formula	space group	theory	remark	total magnetic moment per formula unit [μB]
Dy$_{6}$Ni$_{16}$Si$_{7}$	Pmm2, #25	r2SCAN meta-GGA	4f moments left out	0.00
Ra2NiRhO6	Fm-3m	r²SCAN+U	-	0.00
Ti$_{3}$WN$_{4}$	Pm-3m, #221	r2SCAN meta-GGA	-	0.00
Ti$_{2}$VTe$_{4}$	C2/m, #12	r2SCAN meta-GGA	-	1.00
foordite (tin niobate)	-	r2SCAN meta-GGA	-	0.00
CaAg$_{3}$(CN)$_{5}$	Pm, #6	r2SCAN meta-GGA	-	0.00
K$_{4}$RuSb$_{3}$F$_{24}$	Pmmm, #47	PBE0	the magnetic order is undecided	3.00
Co$_{2}$NiAl	P4/mmm, #123	DFT-LDA	other calculations of this phase find no net moment	2.45
RbOH·2H$_{2}$O	P4mm, #99	DFT (PBEsol)	-	0.00
AgHg12	Im-3	r2SCAN meta-GGA	-	0.00
BeB$_{2}$C$_{2}$	Pmmn, #59	r2SCAN meta-GGA	-	0.00
Zn$_{3}$WN$_{4}$	Pmn2$_{1}$, #31	HSE06 hybrid DFT	-	0.00